crystal & space group & theory & remark & result \\
\hline
SnGe$_2$ & P6$_3$/mmc, no. 194 & DFT-r2SCAN & - & unit cell volume (Z = 2) 134.9 Å³; volume per atom 22.48 Å³ \\
Sr2AgCuS4 & C2/m & r2SCAN0+SOC & - & unit-cell volume (Z = 2) 382.1 Å³; volume per atom 23.88 Å³ \\
Co$_5$Al & P4/mmm, no. 123 & DFT-HSE06 & doubtful & volume of the conventional unit cell (6 atoms) 71.24 Å³ \\
Tl$_2$SnCl$_6$ & Fm$\bar{3}$m, no. 225 & DFT-PBE & - & unit cell volume (Z = 4) 1085 Å³ \\
Zr3TiN5 & Cm & DFT-r2SCAN & - & cell volume (Z = 2) 225.7 Å³; volume per atom 12.54 Å³ \\
CrAl & Fd-3m & mBEEF & - & conventional cell volume (16 atoms) 219.9 Å³; volume per atom 13.74 Å³ \\
YAuNiGe2 & I-4m2 & DFT-r2SCAN & - & unit-cell volume (10 atoms) 177.7 Å³ \\
Ti5MoAl2C4 & P-3m1 & r2SCAN+rVV10 & - & cell volume 150.8 Å³; number of atoms in the cell 12 \\
Cs$_2$WO$_4$ & C2/m, no. 12 & DFT-r2SCAN & - & cell volume V (28 atoms) 654.6 Å³; volume per atom 23.38 Å³ \\
BaCo2Si2 & I4/mmm & PET-OMat-S (machine-learned potential) & - & unit cell volume 190.2 Å³; number of atoms in the cell 10 \\
rutile IrO$_2$ & - & PET-MAD-S 1.6 (machine-learned potential) & - & unit cell volume (6 atoms) 63.87 Å³; volume per atom 10.65 Å³ \\
TiTaSi2 & P-6m2 & DFT (LDA) & - & conventional cell volume 59.29 Å³; number of formula units Z 1; volume per atom 14.82 Å³ \\
SeS & P4/mmm & PET-OMat-S (machine-learned potential) & - & conventional cell volume (Z = 1) 40.20 Å³ \\
NaMo$_3$Se$_3$ & P6$_3$/m, no. 176 & DFT-PBEsol & - & cell volume 285.7 Å³; number of formula units Z 2 \\
LaFeGe$_3$ & I4mm, no. 107 & DFT-r2SCAN & - & unit cell volume (10 atoms) 192.3 Å³; volume per atom 19.23 Å³ \\
Pd$_3$Al$_2$ & I4/mmm, no. 139 & DFT-PBEsol & - & unit-cell volume 141.3 Å³; number of atoms in the cell 10 \\